Calculations on tetragonal EuCaSi2N4 (I-4, No. 82) with r2SCAN yield a net moment of 7.00 μB/formula unit. Calculations on tetragonal HfRaN2 (P4/nmm, No. 129) with r2SCAN yield a net moment of 0.00 μB/formula unit. With r2SCAN, we obtain for Pu3Ge (P4mm) a net moment of 0.00 μB/formula unit. Calculations on La2CoO4 (I4/mmm) with PBEsol (remark: other calculations of this phase find no net moment) yield a net moment of 1.55 μB/formula unit. Calculations on double perovskite CoSr2TeO6 with r2SCAN+U yield a net moment of 0.00 μB/formula unit. Calculations on rhombohedral Sr2PbAs2O8 (R-3m, No. 166) with r2SCAN yield a net moment of 0.00 μB/formula unit. Calculations on orthorhombic IrFrTeO6 (Imma, No. 74) with r2SCAN yield a net moment of 0.00 μB/formula unit. With r2SCAN+U, we obtain for LuCoO2 (R-3m) a net moment of 0.00 μB/formula unit. Calculations on orthorhombic VCdLiO4 (Cmcm, No. 63) with r2SCAN yield a net moment of 0.00 μB/formula unit. Calculations on cubic In5Cs3F12 (Im-3m, No. 229) with r2SCAN+rVV10 yield a net moment of 0.00 μB/formula unit. Calculations on La3Sc2AlO9 (P21/c) with r2SCAN yield a net moment of 0.00 μB/formula unit. Calculations on monoclinic Sn2Rb2Te3 (P21/c, No. 14) with r2SCAN+rVV10 yield a net moment of 0.00 μB/formula unit. Calculations on triclinic La5C2I9 (P-1, No. 2) with r2SCAN+rVV10 yield a net moment of 0.00 μB/formula unit. Calculations on Fe2Ni (Immm) with r2SCAN yield a net moment of 6.27 μB/formula unit. Calculations on triclinic Fe13Ge2 (P-1, No. 2) with PBEsol yield a net moment of 27.34 μB/formula unit. With r2SCAN+rVV10, we obtain for tetragonal PdV4 (I4/m, No. 87) a net moment of 0.00 μB/formula unit.